DFT results

DFT-r2SCAN gives Rh3Sb2Sr [C2/m, no. 12] an electrons per atom (filled shells, Rh 4d) of 8.5, a band centre from the Fermi level (filled shells, Rh 4d) of -2.28 eV, an electrons per atom (filled shells, Sb 5s) of 1.6, a band centre from the Fermi level (filled shells, Sb 5s) of -10.12 eV, an electrons per atom (filled shells, Sb 5p) of 3.5 and a band centre from the Fermi level (filled shells, Sb 5p) of -3.77 eV.